Calculated properties

orthorhombic lanthanum rhodium oxide(100) surface; r2SCAN; surface ionisation energy 4.32 eV
ordered SiTe0.5Se0.5 (Pm, monoclinic); PBEsol; net magnetization 0.00 μB/atom
HfP2Se6 (R3, rhombohedral); r2SCAN+rVV10 and r2SCAN; peak center of the strongest Raman line 222 cm^-1; area fraction of the most intense Raman line in per cent 34; scattering efficiency of the most intense Raman band 4100 ×10⁻⁹ per cm per sr; Raman scattering efficiency dS/dΩ summed over all modes 12000 ×10⁻⁹ per cm per sr; isotropic average of the electronic dielectric tensor 7.21
mercury(II) sulfide (HgS) (Fm-3m, cubic), on the lattice of PbS; r2SCAN+rVV10; mean density of states in a window of roughly ±0.2 eV centred on EF 0.591 states/eV per atom; ⟨vF⟩ 4.021 10⁵ m/s
RuCoPbO6 (P312, trigonal), at 6 GPa; PBEsol (remark: doubtful); lowest ω_opt(Γ) (< 0 if imaginary) 60.00 cm^-1
samarium(III) iodate (Sm(IO3)3) (P21/c, monoclinic), substitutional erbium impurity at the samarium site (Er_Sm), in equilibrium with the phases into which the crystal would decompose; r2SCAN with HSE06 band edges; defect formation energy at mid-gap 0.17 eV
Ca3TaN3 (Cmcm, orthorhombic), at 600 K; r2SCAN; κph 2.8 W/(m·K); lattice contribution to thermal conductivity in the isotopically pure limit 2.8 W/(m·K); phonon thermal conductivity for a grain size of 100 nm 2.2 W/(m·K); lattice component of thermal diffusivity 1.2 mm²/s; constant-volume heat capacity 2.30 MJ/(m³ K); anharmonic phonon linewidth as a percentage of phonon frequency (weighted by heat capacity) 4.7
Ba7Ti20IrO36 (P1); r2SCAN+U; density ρ 5.58 g/cm3; energy relative to competing phases 173 meV atom⁻¹
Hf6N5 (C2/m, monoclinic); r2SCAN; elongation of the equilibrium crystal habit 1.02; flatness of the Wulff construction 1.008; Wulff area fraction of the main facet family 66 %; area-weighted mean surface energy from the Wulff construction 1.66 J/m2; E_f of a 5 nm nanoparticle -1.546 eV atom⁻¹; equilibrium morphology sphericity 0.82
In2Ta3Se6 (P-6m2); r2SCAN+rVV10; calculated E_gap 0.00 eV
Cu3Au-type VPt3; r2SCAN; elastic shear modulus 116 GPa; Young modulus 302 GPa; negative ratio of transverse to axial strain 0.30; density ρ 17.8 g/cm3; bulk modulus −V(∂P/∂V) 251 GPa; Ranganathan–Ostoja-Starzewski anisotropy index 0.27
PdSiS (Pca21); MACE-MPA-0 (machine-learned potential); bulk modulus 82 GPa